[DFT-r2SCAN] zinc palladium oxide (Zn2PdO4) (space group P4122), at 600 K: frequency below which heat is carried in 100 nm grains (50%) = 68 cm-1, frequency below which heat is carried in 100 nm grains (90%) = 131 cm-1
[DFT-r2SCAN] intermetallic Hf3Ni2Zn9 (space group Immm): resistivity times mean free path along worst axis = 23.2 ×10⁻¹⁶ Ω m²
[r2SCAN with HSE06 band edges] Ba2C6CaN6O6 (space group R-3), V_N (remark: further charges may be stable): zero phonon line (hole capture at charge 0) = 3.11 eV, relaxation energy (hole capture at charge 0) = 1.03 eV, mean phonon energy (hole capture at charge 0) = 131 meV, classical barrier to nonradiative capture (hole capture at charge 0) = 1.05 eV, emission peak if radiative (hole capture at charge 0) = 2.08 eV, emission width at 300 K (hole capture at charge 0) = 0.87 eV
[DFT-r2SCAN] Zr2IrAl (space group P21/m): plasma frequency = 2.91 eV, rms Fermi velocity = 2.89 ×10⁵ m/s, resistivity times mean free path = 18.4 ×10⁻¹⁶ Ω m², lowest plasma frequency = 2.44 eV, highest plasma frequency = 3.37 eV, resistivity times mean free path along best axis = 14.2 ×10⁻¹⁶ Ω m²
[r2SCAN+rVV10] CuSSrTe2Y (space group Cmcm): bulk modulus = 53 GPa
[DFT-r2SCAN] intermetallic Nb4Ru4Ir5 (space group I4/m): reflectance (450 nm) = 63 %, reflectance (550 nm) = 63 %, reflectance (633 nm) = 63 %, reflectance (650 nm) = 64 %
[DFT-r2SCAN] intermetallic Cr2NiPd8 (space group C2/m): net moment = 0.00 μB/atom
[DFT-r2SCAN] scandium niobate (space group Pnc2): strongest infrared line = 269 cm-1, strongest infrared line's intensity = 1148 km/mol, total infrared intensity = 9303 km/mol, highest polar longitudinal frequency = 834 cm-1
[DFT-PBEsol] cesium gold chloride (Cs2AuCl) (space group Cmcm), +2.4% biaxial strain in the (001) plane, other dimensions held: energy relative to the unstrained cell = 4.012 meV/atom, mean in-plane stress, positive in tension = 0.633 GPa
[DFT-r2SCAN] Hf4ZnC2Bi (space group P-6m2): shear modulus = 74.6 GPa, Young's modulus = 188 GPa, Poisson ratio = 0.26, density = 12.2 g/cm³, hydrostatic bulk modulus = 131 GPa, universal anisotropy index = 0.13
[r2SCAN+rVV10] chromium vanadium telluride (CrV2Te6) (space group C2/m): quadrupole coupling size (V) = 3.76 MHz, highest NQR line (V) = 0.723 MHz
[r2SCAN shifted to the HSE06 gap] Ba2NO3Pa (space group Immm): refractive index at long wavelengths = 2.11, electronic permittivity = 4.45, refractive index at 589 nm = 2.17, birefringence at long wavelengths = 0.162, birefringence at 589 nm = 0.186, Abbe number = 24
[r2SCAN+U] calcium manganese tin oxide (CaMn3Sn4O12) (space group Im-3): bulk modulus = 186 GPa
[r2SCAN+rVV10 with dielectric-dependent hybrid r2SCAN band edges] InP (110) on GaSb (110): valence offset (film less substrate) = -1.10 eV
[DFT-r2SCAN] Zn4GaAl (space group Pmmm): colour CIELAB (L*) = 91, colour CIELAB (a*) = 3, colour CIELAB (b*) = -4, colour CIELAB (C*) = 5
[DFT-r2SCAN] intermetallic SrSc2Ni3 (space group P4/mmm): bulk modulus = 77 GPa